Calculated properties

NaLiCa2Lu2Si2O8F4 (Fdd2), (010) surface | DFT-r2SCAN | surface energy: 1.5 J/m²
BiCrGeO5 (Pbam) | r²SCAN+U+rVV10 | largest atomic moment: 2.40 μB | magnetisation: 0.00 T | lead of parallel spins over the best other order: -40 meV per magnetic atom
rhombohedral Hf2ZrC2 (R-3m, #166) | r²SCAN-L | volume: 15 Å³ per atom
MgTi3N (Pm-3m) | PET-OMAD-S (machine-learned potential) | volume: 14 Å³ per atom
cubic La3Bi5O12 (I-43m, #217) | r²SCAN with spin–orbit coupling | valence spin splitting: 14 meV | conduction spin splitting: 20 meV
TiPdSi (Pnma) | DFT-PBEsol | volume: 14 Å³ per atom
monoclinic AgHg2InSe4 (Cm, #8), V_In defect, in the growth limit that most favours this defect | r²SCAN+rVV10 with HSE06 band edges | formation energy with Fermi level in mid gap: 1.17 eV
Ca2NiIrN2 (P42/mnm) | DFT-HSE06 | calculated band gap with spin-orbit coupling: 0.00 eV
monoclinic HfGe2O6 (C2/c, #15), Sb_Ge defect | DFT-HSE06 | transition level above valence band (+1/-1): 3.89 eV | transition level below conduction band (+1/-1): 2.07 eV
a-Ta2O5, Fe_i defect, avg. over sites | DFT-r2SCAN (remark: the same calculation in HSE06 failed its lab check; a learned potential made the glass) | transition level above valence band (+4/+3): 0.15 eV | transition level above valence band (+3/+2): 1.61 eV | transition level above valence band (+2/+1): 3.17 eV | transition level above valence band (+1/0): 3.66 eV
tetragonal La2Mn3RhP4 (P-4m2, #115), vanadium on the manganese site (site 3 of 3), 1 in every 9 substituted | PET-OMat-S (machine-learned potential) | substitution energy: -0.1 eV
rhombohedral ThPa3O8 (R-3m, #166) | DFT-r2SCAN | plasma frequency: 1.63 eV | rms Fermi velocity: 1.75 ×10⁵ m/s | resistivity times mean free path: 36.1 ×10⁻¹⁶ Ω m² | lowest plasma frequency: 0.51 eV | highest plasma frequency: 1.96 eV | resistivity times mean free path along best axis: 24.7 ×10⁻¹⁶ Ω m²
tetragonal K2NaHTe (P4/mmm, #123) | r²SCAN+rVV10 | electron density of states mass: 0.43 m_e | effective density of conduction states at 300 K: 7.1e+18 per cm³ | distance to the next conduction band: 1.82 eV | hole mass: 0.99 m_e | hole density of states mass: 1.9 m_e | effective density of valence states at 300 K: 6.7e+19 per cm³
hexagonal YRh3 (P63/mmc, #194) | r²SCAN+rVV10 | bulk modulus: 187 GPa
Zr5CrSb2 (I4/mcm) | DFT-r2SCAN | bulk modulus: 110 GPa
rhombohedral KCo2CrCl8 (R-3, #148) | r²SCAN+U+rVV10 | Curie temperature: 48 K | mean field temperature: 84 K | Curie Weiss temperature: -77 K | magnon bandwidth: 21 meV | spin wave stiffness: 80 meV Å² | exchange stiffness: 0.34 pJ/m